Computed values

| crystal | symmetry | case | method | lattice thermal conductivity along c at 300 K by the Boltzmann equation in r2SCAN [W/(m K)] |
|---|---|---|---|---|
| Cs3NbTe4 | Pnma | temperature: 300 | r2SCAN+rVV10 | 0.18 |
| orthorhombic TiGe$_3$O$_8$ | Pmmm, #47 | temperature: 300 | r2SCAN | 38.54 |